DFT results

Within Ziman's formula (on r²SCAN's electron-phonon coupling, with PBEsol's spin-orbit correction), Ta3GaSi in Cmmm is found to have a (1/ρ)(dρ/dT) of the phonon-limited resistivity at 300 K in r2SCAN with any SOC correction of 0.365 % per K.
Ta3Al2C in P4132 was studied in Ziman's formula (on r²SCAN's electron-phonon coupling, with PBEsol's spin-orbit correction), where its (1/ρ)(dρ/dT) of the phonon-limited resistivity at 300 K in r2SCAN with any SOC correction equals 0.384 % per K.
Within Ziman's formula (on r²SCAN's electron-phonon coupling, with PBEsol's spin-orbit correction), ordered Ba$_{0.5}$Ca$_{0.5}$Au$_2$ in P6/mmm, no. 191 is found to have a (1/ρ)(dρ/dT) of the phonon-limited resistivity at 300 K in r2SCAN with any SOC correction of 0.338 % per K.
Within Ziman's formula (on r²SCAN's electron-phonon coupling, with PBEsol's spin-orbit correction), Y3HfAs4 in Cmmm is found to have a (1/ρ)(dρ/dT) of the phonon-limited resistivity at 300 K in r2SCAN with any SOC correction of 0.362 % per K.